- Eu3(BO3)2 (C2/c): r²SCAN average electron effective mass 0.72 mₑ
- CaAcGaO₄ (I4mm): r2SCAN+D3(BJ) average electron effective mass 0.56 mₑ
- K2LiBe2F7 (P-421m): r²SCAN average electron effective mass 0.65 mₑ
- ZrTi2Pt3Si3 (P3m1), +2% biaxial strain in the (0001) plane: vdW-DF-C09 average electron effective mass 0.50 mₑ